DFT results

Task: estimate the DFT-r2SCAN result for Ta5Nb2Pt in C2/m.
Answer: density of states at the Fermi level 0.77 per eV per atom

Task: estimate the DFT-r2SCAN result for Hf4PtGa3 in Pmm2.
Answer: density of states at the Fermi level 0.50 per eV per atom

Task: estimate the DFT-r2SCAN result for Pd8AuZn2 in C2/m.
Answer: density of states at the Fermi level 0.69 per eV per atom

Q: What does DFT-r2SCAN give for Ca2NbPt4Ge3 in P-4m2?
A: The density of states at the Fermi level is 0.69 per eV per atom.

Q: What does DFT-r2SCAN give for V5Ni4P4 in I4/m?
A: The density of states at the Fermi level is 0.58 per eV per atom.

Task: estimate the DFT-r2SCAN result for BaMgPdGa in R3m.
Answer: density of states at the Fermi level 0.71 per eV per atom

Q: What does DFT-r2SCAN give for W2Al3Ge in P1?
A: The density of states at the Fermi level is 0.23 per eV per atom.

Task: estimate the DFT-r2SCAN result for La2Ni3AuSn4 in P-4m2.
Answer: density of states at the Fermi level 0.49 per eV per atom